{"compound": "NbO(AsO4)", "space_group": "P4/n", "method": "DFT-r2SCAN", "vibrational entropy at 50 K [J/(mol K)]": 7.0, "vibrational entropy at 100 K [J/(mol K)]": 28.7, "vibrational entropy at 200 K [J/(mol K)]": 80.5, "vibrational entropy at 298 K [J/(mol K)]": 125.3, "vibrational entropy at 600 K [J/(mol K)]": 224.7, "vibrational entropy at 1000 K [J/(mol K)]": 308.0}